DFT results

Compound	Symmetry	Case	Functional	Remark	Result
LaY2AlN	P4/mmm	-	DFT (r2SCAN)	-	plasma frequency ωp 3.11 eV; rms band velocity at the Fermi level 4.59 ×10⁵ m/s; product of electrical resistivity ρ and carrier mean free path λ 23.5 ×10⁻¹⁶ Ω m²; lowest plasma frequency ωp 2.98 eV; largest intraband plasma frequency 3.17 eV; product of resistivity and electron mean free path along the most favourable axis 22.7 ×10⁻¹⁶ Ω m²
Fe2RuCo3Ga6	C2/m, monoclinic	-	DFT (PBEsol)	-	volume per atom 11.8 Å^3/atom
SrAg2BiF8	P-1, triclinic	(012) surface plane, outermost layer F, subsurface F, F and F	DFT (r2SCAN)	-	m_loc of the uppermost Ag sites 0.03 μB
Ba3Lu2S6	I4/mmm, tetragonal	-	MACE-MPA-0 (machine-learned potential)	-	lowest optical-branch frequency at the BZ center (negative for an imaginary mode) -39.45 cm⁻¹
OsO4	I-42m, tetragonal	6 GPa	optB88-vdW	-	lowest optical-branch frequency at the BZ center (negative for an imaginary mode) 185.0 cm⁻¹
Mn3CuAl4	Pmmm, orthorhombic	-	DFT (r2SCAN)	-	nearest-neighbour bond length d(Cu–Al) 2.61 Å; nearest-neighbour bond length d(Mn–Al) 2.61 Å
CdTe(001)–C49-TiSi2 interface	-	-	r2SCAN with HSE06 band edges	this method failed a lab check: a barrier's change between two contacts on one III–V crystal; this method failed a lab check: a barrier's change between two nitrides or other such compounds on Si or Ge	φBn 0.37 eV; φBp 0.87 eV
a-As13Se56S31	-	-	r2SCAN+rVV10	a learned potential made the glass; this method failed its lab check; its conductivities tend to be low	Allen–Feldman thermal conductivity κAF at 300 K 0.133 W/m-K; Dth at 300 K 0.101 mm²/s
olivine-type LiFeAsO4	-	-	r2SCAN+U	-	main component Vzz of the EFG tensor at As -3.61 ×10²¹ V/m²; arsenic electric field gradient (EFG) asymmetry parameter 0.71; As quadrupolar coupling constant CQ (absolute value) 27.2 MHz; max. NQR freq. (As) 14.7 MHz
Fr2K4Fe2O5	C2/m, monoclinic	-	r2SCAN+U	-	main component Vzz of the EFG tensor at Fr 21.6 ×10²¹ V/m²; francium electric field gradient (EFG) asymmetry parameter 0.97; main component Vzz of the EFG tensor at Fe -6.83 ×10²¹ V/m²; iron electric field gradient (EFG) asymmetry parameter 0.91
HfTi4N6	C2/m, monoclinic	-	DFT (r2SCAN)	-	crystal density 6.50 g/cm^3; energy relative to competing phases 70 meV atom⁻¹; atomisation energy per atom 6.67 eV per atom; total density of states (TDOS) at EF 0.31 per eV per atom
Zn4P6N12S	I-43m, cubic	H interstitial (H_i), at the chemical potential limit most favorable to the defect	r2SCAN with HSE06 band edges	-	ΔHf (EF = E_VBM + Eg/2) 1.86 eV